Simulation summary

According to r2SCAN, Nb5W3 in P4/mmm has a conventional cell volume (8 atoms) of 136.8 Å³.

At the PBEsol level, the magnesium zinc oxide Mg5ZnO6 in P-4m2 shows a volume of the conventional unit cell of 174.3 Å³ and a number of formula units Z of 1.

According to r2SCAN+D3(BJ), IrTeF in P3m1 has a volume of the conventional unit cell of 55.60 Å³ and a number of atoms in the cell of 3.

According to PBE+D3, the silver copper indium sulfide AgCuIn2S4 in I-4 has a unit cell volume (16 atoms) of 363.8 Å³.

According to r2SCAN, FePd6Cu intermetallic in P4/mmm has a unit cell volume (Z = 1) of 114.2 Å³ and a volume per atom of 14.27 Å³.

At the HSE12s level, Fe5Pd in P2/m shows a cell volume (Z = 1) of 84.65 Å³ and a volume per atom of 14.11 Å³.

According to r2SCAN, BaHfH6 in R-3m has a volume of the conventional unit cell (hexagonal axes) of 219.6 Å³ and a number of atoms in the cell of 24.

At the PET-MAD-S 1.6 (machine-learned potential) level, zinc-blende ZnO shows a cell volume (Z = 4) of 94.31 Å³.

According to PBE, BeB2 in P63/mmc has a cell volume V (6 atoms) of 39.06 Å³.

At the PBE+U level, the strontium iron iridium oxide Sr6FeIr2O12 in C2/m shows a volume of the unit cell (42 atoms) of 597.2 Å³ and a volume per atom of 14.22 Å³.

According to r2SCAN, the lead indium oxide PbIn2O4 in Fd-3m has a cell volume (56 atoms) of 858.5 Å³.

At the r2SCAN level, Ni4GaSi in Pmc21 shows a volume of the conventional unit cell of 132.1 Å³ and a number of formula units Z of 2.